Computed values

With SevenNet-0 (machine-learned potential), we obtain for aluminum arsenate in I41/amd a cell volume V (Z = 4) of 242.8 Å³.
Calculations on HfTi2SiO8 in Pmmm with PBEsol yield a volume of the conventional unit cell (12 atoms) of 124.1 Å³ and a volume per atom of 10.34 Å³.
With rSCAN, we obtain for Pb4SnS3Se2 in I4/mmm a cell volume V (20 atoms) of 544.6 Å³.
Calculations on Bi4O3(BO3)2 in P21/c with PBE yield a conventional cell volume of 848.4 Å³, a number of atoms in the cell of 60 and a volume per atom of 14.14 Å³.
With WC, we obtain for molybdenum trioxide in Cc a cell volume (Z = 4) of 221.9 Å³.
Calculations on ScGaO3 in R3c with PBEsol yield a unit cell volume (hexagonal axes, 30 atoms) of 318.4 Å³.
With rev-vdW-DF2, we obtain for Pb4SSe2Te in Pm a unit cell volume of 243.0 Å³ and a number of formula units Z of 1.
Calculations on NbRhGe in Pnma with r2SCAN yield a unit cell volume of 184.7 Å³ and a number of formula units Z of 4.
Calculations on rock-salt GaTe in Fm-3m with LDA yield a conventional cell volume of 192.5 Å³ and a number of atoms in the cell of 8.
Calculations on PtCu5 in C2/m with SevenNet-0 (machine-learned potential) yield a unit-cell volume of 151.6 Å³ and a number of atoms in the cell of 12.
Calculations on SrCu2Ga in R-3m with PBE yield a volume of the unit cell (hexagonal axes, Z = 3) of 256.0 Å³ and a volume per atom of 21.33 Å³.
With PBE, we obtain for rock salt niobium carbide a unit-cell volume (8 atoms) of 90.07 Å³.
With rigid-ion Morse (force field), we obtain for Sr2GeO4 in Fddd a unit cell volume (56 atoms) of 932.0 Å³.
With r2SCAN+rVV10, we obtain for NbSeCl3 in P2/c a unit cell volume of 495.4 Å³ and a number of atoms in the cell of 20.
With SevenNet-l3i5 (machine-learned potential), we obtain for silver nitrate in R3m a conventional cell volume (hexagonal axes) of 201.4 Å³ and a number of formula units Z of 3.
Calculations on CrPaTaO6 in C2/c with r2SCAN+U yield a cell volume (36 atoms) of 488.2 Å³ and a volume per atom of 13.56 Å³.
Calculations on CdSb4 in P21/c with PBEsol yield a volume of the conventional unit cell of 314.8 Å³, a number of atoms in the cell of 10 and a volume per atom of 31.48 Å³.
With HSE06+D3, we obtain for CaBi2S4 in R-3m a cell volume V (hexagonal axes, 21 atoms) of 509.2 Å³ and a volume per atom of 24.25 Å³.
Calculations on 3R-niobium disulfide in R3m with rev-vdW-DF2 yield a unit cell volume (hexagonal axes) of 174.9 Å³ and a number of formula units Z of 3.
With r2SCAN, we obtain for SnSi3O8 in Pmmm a unit cell volume of 106.9 Å³ and a number of formula units Z of 1.
Calculations on In3GaN4 in P-43m with PBEsol yield a cell volume V of 115.1 Å³, a number of formula units Z of 1 and a volume per atom of 14.38 Å³.
With r2SCAN+rVV10, we obtain for Sr2CaPbBr8 in P2/m a conventional cell volume (Z = 1) of 426.7 Å³ and a volume per atom of 35.56 Å³.
Calculations on WSSe in Cm with BEEF-vdW yield a volume of the unit cell (12 atoms) of 253.2 Å³.
Calculations on Mg2SeS in P-4m2 with r2SCAN+rVV10 yield a volume of the unit cell of 96.53 Å³ and a number of atoms in the cell of 4.